First-principles data

At the r²SCAN+rVV10 level, antifluorite Rb2Te in Fm-3m shows an average frequency weighted by the Rb partial VDOS of 66 cm-1 and an average frequency weighted by the Te partial VDOS of 68 cm-1.
According to r2SCAN, orthorhombic Ba<sub>4</sub>Ir<sub>3</sub>O<sub>10</sub> (barium iridium oxide) in Cmce has an average frequency weighted by the Ba partial VDOS of 98 cm-1, an average frequency weighted by the Ir partial VDOS of 187 cm-1 and an average frequency weighted by the O partial VDOS of 390 cm-1.